First-principles data

DFT (r2SCAN) run on Ba7 In10 [#166] finished: bulk modulus B = 29 GPa
HSE06 + spin-orbit coupling run on InNb3O9 [P21], electrons finished: largest ratio of power factor to scattering time at room temperature = 4.7 ×10¹⁰ W/(m K² s), largest ratio of power factor to scattering time at 600 K = 12 ×10¹⁰ W/(m K² s), largest ratio of power factor to scattering time at 900 K = 18 ×10¹⁰ W/(m K² s)